Sb on O's site in Sr3SbBO3 [P63/mmc] was studied in r2SCAN with HSE06 band edges, where its unpaired-spin count for q = +3 equals 0.00, its unpaired-spin count for q = +2 equals 1, its unpaired-spin count for q = +1 equals 0.00, its unpaired-spin count for q = 0 equals 1 and its unpaired-spin count for q = -1 equals 0.00.

A zirconium-for-hafnium substitution in a sheet of HfS2 (substitution level 1/16) was studied in HISS, where its calculated largest energy gap near the Fermi level equals 2.586 eV and its calculated highest occupied to lowest unoccupied eigenvalue gap equals 2.586 eV.

Within r²SCAN, Ca3Ti2O7 [No. 44] is found to have an average LO phonon energy of 77 meV.

Cd(NH2)I [Pmma] was studied in HSE06, where its calculated band gap energy Eg of the free-standing monolayer equals 3.75 eV.

YPaN2Se [I4mm] was studied in r²SCAN, where its Y-site Vzz equals 6.41 ×10²¹ V/m², its EFG asymmetry (Y) equals 0.00, its Pa-site Vzz equals 52.9 ×10²¹ V/m², its EFG asymmetry (Pa) equals 0.00, its N-site Vzz equals 1.23 ×10²¹ V/m² and its EFG asymmetry (N) equals 0.61.

Within PBEsol, Ba4N2HI [No. 166] (remark: doubtful) is found to have a hole conductivity effective mass (directional harmonic mean) of 1.149 mₑ.

Within r2SCAN+rVV10, C13H22O2 [No. 9] is found to have a number of electrons in occupied 2p states per C atom of 2.9, a barycentre of the filled part of the C 2p band referenced to the valence band edge Ev of -4.58 eV, a number of electrons in occupied 1s states per H atom of 0.7, a barycentre of the filled part of the H 1s band referenced to the valence band edge Ev of -4.94 eV, a number of electrons in occupied 2p states per O atom of 4.7 and a barycentre of the filled part of the O 2p band referenced to the valence band edge Ev of -4.19 eV.

SrCu4Al4 [No. 87] was studied in r²SCAN, where its R(450 nm) equals 61 %, its R(550 nm) equals 64 %, its R(633 nm) equals 62 % and its R(650 nm) equals 61 %.